Sr2CuGe2O7 (P-421m)
functional: r²SCAN
volume of the conventional unit cell (24 atoms): 358.3 Å³
volume per atom: 14.93 Å³

sodium tetrafluoroaurate (NaAuF4) (C2/m, monoclinic)
functional: GGA-PBEsol
conventional cell volume: 187.6 Å³
number of atoms in the cell: 12

ilmenite CdSnO3 (R-3)
functional: OFR2
unit cell volume (hexagonal axes, Z = 6): 391.2 Å³

As2TeSe2 (Cmc21)
functional: r²SCAN+rVV10
unit cell volume (20 atoms): 583.8 Å³

CuTaO3 (C2/m, monoclinic)
functional: r²SCAN-L
volume of the unit cell (Z = 8): 555.4 Å³

calcium cyanamide (CaCN2) (R-3m, rhombohedral)
functional: r²SCAN
cell volume (hexagonal axes, Z = 3): 174.7 Å³

MnCo2NiC (P4/mmm)
functional: r²SCAN
unit cell volume (Z = 1): 53.40 Å³
volume per atom: 10.68 Å³

CrReF7 (P2_1, monoclinic)
functional: r²SCAN+U+rVV10
unit cell volume: 479.9 Å³
number of formula units Z: 4